Simulation summary

Within r2SCANh, MgHg₂Zn₃S₆ (P3m1, No. 156) is found to have a unit cell volume (12 atoms) of 264.6 Å³.
γ-indium monoselenide (R3m, No. 160) was studied in r2SCAN+D3(BJ), where its unit cell volume (hexagonal axes) equals 354.7 Å³ and its number of atoms in the cell equals 12.
Pb2Se3 (P-3m1) was studied in rev-vdW-DF2, where its unit cell volume (5 atoms) equals 140.2 Å³.
Within MS-B86bl, bismuth dioxide (BiO₂) (Fm3̄m, No. 225) is found to have a unit cell volume of 166.3 Å³ and a number of atoms in the cell of 12.
stannite-type copper cadmium tin selenide was studied in HSE06, where its unit cell volume equals 397.2 Å³ and its number of formula units Z equals 2.
Within r2SCAN+rVV10, SnGeO₂F₄ (P1̄, No. 2) is found to have a unit cell volume (16 atoms) of 183.7 Å³ and a volume per atom of 11.48 Å³.
Li2TiTeO6 (R3) was studied in GGA-PBEsol, where its unit cell volume (hexagonal axes, Z = 3) equals 321.6 Å³.
Au8Sn (I4/mmm) was studied in PET-OMat-S (machine-learned potential), where its unit cell volume (Z = 2) equals 334.3 Å³.
Y6Cu2S (P21/c) was studied in r²SCAN, where its unit cell volume equals 470.5 Å³, its number of formula units Z equals 2 and its volume per atom equals 26.14 Å³.
Within PET-OMAD-S (machine-learned potential), Ta₂NbVO₁₀ (Pm, No. 6) is found to have a unit cell volume of 186.8 Å³ and a number of formula units Z of 1.
Within GGA-PBE, CuGaPCl (R3m) is found to have a unit cell volume (hexagonal axes) of 252.0 Å³ and a number of atoms in the cell of 12.
ZnScNb₂N₅ (Cmcm, No. 63) was studied in r²SCAN, where its unit cell volume equals 395.3 Å³ and its number of formula units Z equals 4.
wurtzite beryllium oxide (P6₃mc, No. 186) was studied in Tersoff (force field), where its unit cell volume equals 29.66 Å³ and its number of atoms in the cell equals 4.
Within r²SCAN, La4CoIn (C2/m) is found to have a unit cell volume of 721.4 Å³ and a number of formula units Z of 4.
Au2TiAl (P4/mmm) was studied in HISS, where its unit cell volume (Z = 1) equals 66.55 Å³.
Within GGA-PBEsol, NaTlHg₂Sb₂ (P3̄m1, No. 164) is found to have a unit cell volume of 168.0 Å³ and a number of formula units Z of 1.